DFT results

triclinic Ir-Ga compound Ir₂Ga₁₃ (space group P-1) by DFT-r2SCAN -> Fermi-level DOS including spin-orbit effects 0.22 per eV per atom
monoclinic silver platinum telluride (AgPtTe₄) (space group C2/m) by r2SCAN+rVV10 -> Fermi-level DOS including spin-orbit effects 0.42 per eV per atom
orthorhombic terbium platinum germanide (TbPtGe₂) (space group Immm) by DFT-r2SCAN -> Fermi-level DOS including spin-orbit effects 0.27 per eV per atom
TaRhGe (space group P-6m2) by DFT-r2SCAN -> Fermi-level DOS including spin-orbit effects 0.23 per eV per atom
B2 ZrPt by DFT-r2SCAN -> Fermi-level DOS including spin-orbit effects 0.89 per eV per atom, cohesive energy with SOC 6.33 eV per atom
Cu3SbTe4 (space group Pmn21) by r2SCAN+rVV10 -> Fermi-level DOS including spin-orbit effects 0.35 per eV per atom
rhombohedral La-Ni-Ir compound LaNi₂Ir (space group R3m) by DFT-r2SCAN -> Fermi-level DOS including spin-orbit effects 0.62 per eV per atom, cohesive energy with SOC 5.22 eV per atom
Sr2MgAu7 (space group P-4m2) by DFT-r2SCAN -> Fermi-level DOS including spin-orbit effects 0.46 per eV per atom
rhombohedral scandium hafnium nitride (ScHfN₂) (space group R-3m) by DFT-r2SCAN -> Fermi-level DOS including spin-orbit effects 0.22 per eV per atom, cohesive energy with SOC 7.01 eV per atom
orthorhombic yttrium iridium germanide (YIr₂Ge₄) (space group Pnma) by DFT-r2SCAN -> Fermi-level DOS including spin-orbit effects 0.27 per eV per atom
orthorhombic Ni-In-Sn compound Ni₂InSn (space group Pmm2) by DFT-r2SCAN -> Fermi-level DOS including spin-orbit effects 0.52 per eV per atom
monoclinic Ba₆Pt₂IBr₃ (space group C2/m) by r2SCAN+rVV10 -> Fermi-level DOS including spin-orbit effects 0.40 per eV per atom